We ran PBE+U on V3Fe8CdO16 (space group Pmm2) and found that its volume of the conventional unit cell (28 atoms) is 326.8 Å³ and its volume per atom is 11.67 Å³. When monoclinic Sr3Ga2O6 (space group P21/c) is calculated with hybrid DFT (HSE06), the volume of the unit cell (22 atoms) is 381.5 Å³ and the volume per atom is 17.34 Å³. When monoclinic CrFeCl4 (space group Cm) is calculated with vdW-DF2, the cell volume V is 282.4 Å³, the number of atoms in the cell is 12 and the volume per atom is 23.53 Å³. We ran r2SCAN+D3(BJ) on hexagonal hafnium ditelluride (space group P63mc) and found that its volume of the unit cell (Z = 2) is 188.0 Å³. We ran DFT-PBE on rhombohedral Li3AgCl4 (space group R-3m) and found that its volume of the conventional unit cell (hexagonal axes, 24 atoms) is 445.0 Å³ and its volume per atom is 18.54 Å³. We ran DFT (r2SCAN) on orthorhombic Al3GaP3Sb (space group Amm2) and found that its cell volume V is 359.6 Å³ and its number of formula units Z is 2. When tetragonal MgTiN2 (space group I41/amd) is calculated with vdW-DF-cx, the conventional cell volume is 154.6 Å³ and the number of formula units Z is 4. We ran DFT-PBE on monoclinic HfZrN2 (space group C2/m) and found that its unit cell volume is 191.3 Å³ and its number of formula units Z is 4. When Y6Hg2AlIn3 (space group I4mm) is calculated with DFT (r2SCAN), the cell volume V (24 atoms) is 616.9 Å³. We ran DFT (r2SCAN) on Zn2SnGe2O8 (space group C2/m) and found that its unit cell volume is 285.5 Å³ and its number of atoms in the cell is 26. We ran DFT (r2SCAN) on CdNiOS (space group P4/nmm) and found that its volume of the conventional unit cell (8 atoms) is 122.9 Å³ and its volume per atom is 15.36 Å³. We ran GFN1-xTB (tight binding) on trigonal GeSi3 (space group P3m1) and found that its unit cell volume is 90.23 Å³ and its number of atoms in the cell is 4. When monoclinic CoInTeO5 (space group P21) is calculated with r2SCAN+U+rVV10, the unit cell volume (Z = 4) is 377.0 Å³ and the volume per atom is 11.78 Å³. When tetragonal BeLi2Br4 (space group I-42m) is calculated with PET-OMAD-S (machine-learned potential), the conventional cell volume is 361.9 Å³ and the number of formula units Z is 2. We ran DFT (r2SCAN) on triclinic Mg2Cd15Si6B2O32 (space group P-1) and found that its conventional cell volume is 706.2 Å³, its number of formula units Z is 1 and its volume per atom is 12.39 Å³. We ran DFT (r2SCAN) on tetragonal BaSrH2I2 (space group P4mm) and found that its cell volume V is 166.6 Å³ and its number of formula units Z is 1.